First-principles data

Task: estimate the LAK result for HfNiAg in I4mm, #107.
Answer: unit cell volume 102.3 Å³, number of atoms in the cell 6 and volume per atom 17.05 Å³

Task: estimate the HSE06 result for Cs2RbLuF6 in R-3, #148.
Answer: volume of the conventional unit cell (hexagonal axes, 30 atoms) 674.1 Å³

Task: estimate the HSE06 result for ordered In0.5Ga1.5O3 in R3, #146.
Answer: unit-cell volume (hexagonal axes) 309.6 Å³ and number of atoms in the cell 30

Q: What does r2SCAN+U give for Li2V5F12 in R-3, #148?
A: The unit cell volume (hexagonal axes, Z = 3) is 705.1 Å³.

Q: What does PBE+D3 give for Ga4TeSe2S in P3m1, #156?
A: The unit cell volume (8 atoms) is 208.4 Å³ and the volume per atom is 26.05 Å³.

Q: What does r2SCAN+rVV10 give for AsCl2F in P-1?
A: The cell volume V is 197.7 Å³ and the number of atoms in the cell is 8.

Task: estimate the vdW-DF-C09 result for Au2Ag in Pnma.
Answer: cell volume 206.8 Å³, number of formula units Z 4 and volume per atom 17.23 Å³

Task: estimate the r²SCAN result for RbPd2F6 in Fd-3m, #227.
Answer: cell volume V 1221 Å³ and number of formula units Z 8

Task: estimate the r2SCAN+rVV10 result for ordered Ga0.5Al0.5Sb in R3m, #160.
Answer: unit cell volume (hexagonal axes, 12 atoms) 347.4 Å³

Task: estimate the HSE06+D3 result for BiSeCl in P3m1, #156.
Answer: unit-cell volume (Z = 1) 91.32 Å³

Task: estimate the PBEsol result for Ba2Ag2CoO2Se2 in I4/mmm.
Answer: volume of the unit cell (18 atoms) 342.1 Å³

Task: estimate the r²SCAN result for HfIn in Cmcm.
Answer: volume of the unit cell 174.8 Å³ and number of atoms in the cell 8

Task: estimate the LDA result for TlBiS2 in R-3m.
Answer: conventional cell volume (hexagonal axes, Z = 3) 301.1 Å³

Task: estimate the PBEsol result for CoAgCu2Al6 in P3m1, #156.
Answer: unit-cell volume (10 atoms) 148.6 Å³ and volume per atom 14.86 Å³

Q: What does r²SCAN give for Zr5Al4 in P63/mcm?
A: The volume of the unit cell is 357.5 Å³ and the number of formula units Z is 2.

Q: What does HSE12s give for CaCoAuGe2 in F222, #22 (remark: doubtful)?
A: The cell volume V (Z = 4) is 384.5 Å³ and the volume per atom is 19.23 Å³.